Q: What does PBE give for Sr2IrO2S2 [I4/mmm]?
A: The unit cell volume is 252.8 Å³, the number of atoms in the cell is 14 and the volume per atom is 18.06 Å³.

Task: estimate the MACE-MPA-0 (machine-learned potential) result for monoclinic CuInW₂O₈ [C2/c].
Answer: volume of the conventional unit cell (Z = 4) 591.9 Å³ and volume per atom 12.33 Å³

Q: What does LDA give for cubic Sc₃BSn [Pm-3m]?
A: The unit-cell volume is 94.19 Å³, the number of atoms in the cell is 5 and the volume per atom is 18.84 Å³.

Task: estimate the r2SCAN result for Dy4Hg [R-3m].
Answer: conventional cell volume (hexagonal axes, 15 atoms) 429.4 Å³

Task: estimate the SevenNet-l3i5 (machine-learned potential) result for Cs2KRbAgAuP2 [P1].
Answer: cell volume V 272.8 Å³, number of formula units Z 1 and volume per atom 34.10 Å³

Task: estimate the r2SCAN result for α-SrBr₂.
Answer: unit cell volume (30 atoms) 976.8 Å³

Task: estimate the HSE06 result for rhombohedral Rb₂SnSe₂O₈ [R-3m].
Answer: cell volume (hexagonal axes, Z = 3) 644.5 Å³

Task: estimate the r2SCAN result for tetragonal Sc₂FeTl₄Sn₂ [I4/mmm] (remark: doubtful).
Answer: volume of the conventional unit cell (Z = 2) 438.7 Å³

Q: What does r2SCAN+rVV10 give for ulexite (NaCaB₅O₆(OH)₆·5H₂O)?
A: The unit cell volume is 655.2 Å³ and the number of formula units Z is 2.

Task: estimate the PBEsol result for monoclinic Ru₃Ga₄ [C2/m].
Answer: cell volume 226.4 Å³, number of formula units Z 2 and volume per atom 16.17 Å³

Q: What does PBEsol give for Na2PdH6 [Fm-3m]?
A: The cell volume V is 380.7 Å³, the number of atoms in the cell is 36 and the volume per atom is 10.57 Å³.

Task: estimate the PET-OMat-S (machine-learned potential) result for AgCo2Ni [P4mm].
Answer: unit cell volume (4 atoms) 50.27 Å³ and volume per atom 12.57 Å³

Task: estimate the vdW-DF3-opt2 result for cubic ScZrW₄ [F-43m].
Answer: conventional cell volume 438.4 Å³ and number of formula units Z 4

Q: What does LDA give for tetragonal Hf₂FeCd [P4/mmm]?
A: The volume of the conventional unit cell is 68.60 Å³ and the number of atoms in the cell is 4.

Task: estimate the r2SCAN result for trigonal Ag₃Bi₂AsSe₆ [P-3m1].
Answer: unit cell volume (12 atoms) 283.9 Å³ and volume per atom 23.65 Å³

Q: What does r2SCAN+SOC give for rhombohedral In₂Ga₃P₃Bi₂ [R3m]?
A: The unit-cell volume (hexagonal axes, 30 atoms) is 807.8 Å³ and the volume per atom is 26.93 Å³.